{"compound": "BaPd2Ga2 intermetallic", "space_group": "C2/c, no. 15", "method": "r²SCAN", "bulk elastic modulus [GPa]": 67}
{"compound": "Pd6SnPb intermetallic", "space_group": "Fm-3m, no. 225", "method": "DFT-LDA", "remark": "doubtful: it includes the strain energy of another functional's geometry", "ΔH_f [eV per atom]": -0.4}
{"compound": "rubidium potassium silver antimonide (RbK3Ag2Sb2)", "space_group": "Pm, no. 6", "method": "r2SCAN+rVV10", "density of states effective mass for electrons [m_0]": 0.49, "CB effective density of states at 300 K [cm^-3]": 8.7e+18, "energy separation between the two lowest conduction bands [eV]": 0.30, "hole effective mass [m_0]": 2.4, "density-of-states mass m_d* for holes [m_0]": 2.6, "effective density of states in the valence band at 300 K [cm^-3]": 1e+20}
{"compound": "CuMn2O4", "space_group": "I41/amd", "system": "(110) surface, ending in half a plane of Cu over 2 O", "method": "r²SCAN", "workfunction [eV]": 4.9}
{"compound": "CdSb6S8I4", "space_group": "P-1, no. 2", "method": "r2SCAN+rVV10", "electric field gradient V_zz at Cd [×10²¹ V/m²]": -5.75, "electric field gradient asymmetry η at the cadmium nucleus": 0.23}
{"compound": "T-La2CuO4", "space_group": "I4/mmm", "method": "r²SCAN", "density of states effective mass for electrons [m_0]": 3.7, "CB effective density of states at 300 K [cm^-3]": 1.8e+20, "ΔE to next CB (same spin) [eV]": 2.34, "hole effective mass [m_0]": 1.4, "density-of-states mass m_d* for holes [m_0]": 4.0, "effective density of states in the valence band at 300 K [cm^-3]": 2e+20}
{"compound": "YSc2Au3 intermetallic", "space_group": "P4/mmm, no. 123", "method": "r²SCAN", "V/N [Å^3/atom]": 21}
{"compound": "InZr4N3", "space_group": "P63/mmc", "method": "r²SCAN", "average QTAIM atomic volume of In [Å3]": 26.8, "average QTAIM atomic volume of Zr [Å3]": 13.3, "average QTAIM atomic volume of N [Å3]": 12.6}
{"compound": "Na5Fe2(CO3)2(PO4)2", "space_group": "Pm, no. 6", "method": "r2SCAN+U shifted to the HSE06 gap", "refractive index n at 7° from [010] (λ = 589 nm)": 1.63, "589 nm index of refraction with vibration direction approximately normal to (100)": 1.67, "refractive index (589 nm, 3° from c)": 1.75}
{"compound": "anhydrite (calcium sulfate)", "method": "r²SCAN", "heat capacity per unit mass at constant volume and 298 K [J g⁻¹ K⁻¹]": 0.722}
{"compound": "strontium silver oxide (Sr2AgO4)", "space_group": "I4/mmm, no. 139", "method": "DFT-LDA", "DOS near E_F (about ±0.2 eV) [states/eV per atom]": 0.143, "Voigt–Reuss–Hill shear modulus [GPa]": 64.65, "Hill-averaged Young's modulus [GPa]": 165.6, "elastic stiffness coefficient c11 [GPa]": 250.1, "elastic stiffness coefficient c12 [GPa]": 45.74, "elastic stiffness coefficient c13 [GPa]": 67.59}
{"compound": "cerium hafnium oxide (CeHf3O8)", "space_group": "P1, no. 1", "method": "r²SCAN", "rms vibrational amplitude of O in the a direction at 298 K [Å]": 0.074, "rms displacement of O along the b axis at 298 K [Å]": 0.077, "√⟨u_c²⟩ of O at 298 K [Å]": 0.074}
{"compound": "Sr2NiRhGa4 intermetallic", "space_group": "Amm2, no. 38", "method": "r²SCAN", "unscreened Drude plasma energy [eV]": 4.11, "lowest principal unscreened plasma frequency [eV]": 3.15, "lowest plasmon energy [eV]": 12.81, "quasi-static Q_LSPR (−ε_1/ε_2) at 633 nm": 0.63, "solar absorptance at zero transmittance [%]": 40, "VLT (10 nm film) [%]": 45}
{"compound": "LiTl2AsI6", "space_group": "R3", "method": "r2SCAN+rVV10", "abs(C_Q) for As [MHz]": 3.56, "highest As NQR frequency [MHz]": 1.78}
{"compound": "tantalum tungsten nitride (TaW2N3)", "space_group": "Cm, no. 8", "method": "GGA-PBEsol", "lowest optical phonon frequency at Γ (imaginary shown as negative) [cm^-1]": 133.2, "λ_e-ph": 1.060, "electronic MFP λ_e (T = 300 K) [nm]": 2.893}
{"compound": "Cu2SiSe2S", "space_group": "Cmc21", "method": "GW (G₀W₀@r2SCAN)", "quasiparticle renormalization factor Z at the VBM": 0.72, "Z_CBM": 0.78}